Computed values

With r2SCAN+U, we obtain for ferric selenate (Fe₂(SeO₄)₃) in R3̄ a cell volume V (hexagonal axes) of 1460 Å³, a number of atoms in the cell of 102 and a volume per atom of 14.31 Å³.